Computed values

We ran PET-OMAD-S (machine-learned potential) on Ca3 Se4 Sn1 (#221) and found that its bulk modulus is 52 GPa.
When C1 In1 O1 Y1 (#186) is calculated with SevenNet-l3i5 (machine-learned potential), the bulk modulus is 111 GPa.
We ran DFT (r2SCAN) on Al3 Si4 Y2 (#64) and found that its bulk modulus is 89 GPa.
When Cr1 Li1 O4 V1 (#74) is calculated with r2SCAN+U, the bulk modulus is 132 GPa.
We ran vdW-DF2 on rock-salt SrO (Fm-3m) and found that its bulk modulus is 83 GPa. In the lab, it shows a bulk modulus of 87.3 GPa (298 K, adiabatic).
When Cs2 Pt3 S4 (#69) is calculated with r2SCAN+rVV10, the bulk modulus is 32 GPa.
When C2 P1 S1 Zr4 (#187) is calculated with DFT (r2SCAN), the bulk modulus is 176 GPa.
When H3 O6 Rb1 Se2 (#19) is calculated with DFT (r2SCAN), the bulk modulus is 19 GPa.
We ran DFT (r2SCAN) on Co2 Pt1 (#141) and found that its bulk modulus is 224 GPa.
We ran DFT (r2SCAN) on In1 Rh3 Sn1 (#166) and found that its bulk modulus is 148 GPa.
When Cu1 Ti5 (#65) is calculated with DFT (PBEsol), the bulk modulus is 122 GPa.
We ran DFT (r2SCAN) on Mg2 Pt4 Si3 (#64) and found that its bulk modulus is 167 GPa.
When Ti3Rh2Pd (P4/mmm) is calculated with DFT (r2SCAN), the bulk modulus is 181 GPa.
When As3 Pd4 Se5 (#146) is calculated with DFT (r2SCAN), the bulk modulus is 100 GPa.
When Co4 Sc5 Sn1 (#123) is calculated with DFT (r2SCAN), the bulk modulus is 92 GPa.
When Br1 K1 O4 (#62) is calculated with DFT (r2SCAN), the bulk modulus is 20 GPa.
We ran vdW-DF-C09 on Na1 Nb1 S2 (#187) and found that its bulk modulus is 85 GPa.
We ran DFT (r2SCAN) on Bi1 Mg3 Pd2 Rh2 (#129) and found that its bulk modulus is 47 GPa.
We ran DFT (r2SCAN) on EuNi2Ge2 (I4/mmm) and found that its bulk modulus is 95 GPa.
When HfZrPd4Zn2 (P4/mmm) is calculated with DFT (r2SCAN), the bulk modulus is 160 GPa.
When gamma-CaP2O6 is calculated with DFT (r2SCAN), the bulk modulus is 66 GPa.
When Al2 Co3 Fe1 (#123) is calculated with DFT (r2SCAN), the bulk modulus is 189 GPa.
When MnRu (P-6m2) is calculated with DFT (r2SCAN), the bulk modulus is 177 GPa.
We ran r2SCAN+U on Cr1 O6 Sm1 Te1 (#163) and found that its bulk modulus is 158 GPa.
We ran r2SCAN+rVV10 on C6H24B2CrN2 (#15) and found that its bulk modulus is 11 GPa.
When Ni2AuPb (Fm-3m) is calculated with DFT (r2SCAN), the bulk modulus is 143 GPa.
We ran DFT (PBEsol) on H1 Mo2 (#141) and found that its bulk modulus is 261 GPa.
We ran DFT (r2SCAN) on Sr3AlAs3 (Cmce) and found that its bulk modulus is 46 GPa.
When Ga1 In2 N5 Y2 (#166) is calculated with MACE-MPA-0 (machine-learned potential), the bulk modulus is 152 GPa.
We ran DFT (r2SCAN) on Co1 N1 Pt1 (#166) and found that its bulk modulus is 270 GPa.
When Al3 Co4 Fe1 (#123) is calculated with DFT (r2SCAN), the bulk modulus is 192 GPa.
When N1 Sc2 Y1 Zn1 (#123) is calculated with DFT (r2SCAN), the bulk modulus is 102 GPa.